DFT results

Nowotny–Juza MgLiAs; r2SCAN meta-GGA; ρ_calc: 3.00 g/cm³; decomposition energy (negative if stable): 325 meV atom⁻¹; E_coh per atom: 2.62 eV per atom
GaCoCr₂ [Immm]; r2SCAN meta-GGA; ρ_calc: 7.67 g/cm³; decomposition energy (negative if stable): 33 meV atom⁻¹; E_coh per atom: 3.70 eV per atom; N(EF): 0.52 per eV per atom
CrOs3 [Pm-3m]; r2SCAN meta-GGA; ρ_calc: 18.88 g/cm³; E_coh per atom: 6.81 eV per atom; N(EF): 0.861 per eV per atom
GeB₄Se₄ [I4̄]; r²SCAN+rVV10; ρ_calc: 5.12 g/cm³; decomposition energy (negative if stable): 192 meV atom⁻¹; E_coh per atom: 4.50 eV per atom
AlScSe₃ [Ama2]; r²SCAN+rVV10 (remark: elastically unstable); ρ_calc: 3.89 g/cm³
In3CuO [P4/mbm]; r2SCAN meta-GGA; ρ_calc: 7.256 g/cm³; mean nearest-neighbor separation: 2.476 angstrom; cell parameter a: 6.283 angstrom; unit cell dimension c: 4.915 angstrom; average of the 2 shortest interatomic distances from the In site: 2.392 angstrom
CoCu₂Se₃ [P3̄]; r²SCAN+rVV10; ρ_calc: 6.72 g/cm³; decomposition energy (negative if stable): 44 meV atom⁻¹; E_coh per atom: 3.81 eV per atom; N(EF): 0.36 per eV per atom
KMgP [P4/nmm]; r2SCAN meta-GGA; ρ_calc: 2.09 g/cm³; decomposition energy (negative if stable): -167 meV atom⁻¹; E_coh per atom: 2.79 eV per atom